- Ti$_6$CN$_2$ [P4$_2$/mnm]: r2SCAN 50 K vibrational entropy 3.6 J/(mol K), 100 K vibrational entropy 26.1 J/(mol K), 200 K vibrational entropy 93.6 J/(mol K), 298 K vibrational entropy 155.7 J/(mol K), 600 K vibrational entropy 290.7 J/(mol K), 1000 K vibrational entropy 399.6 J/(mol K)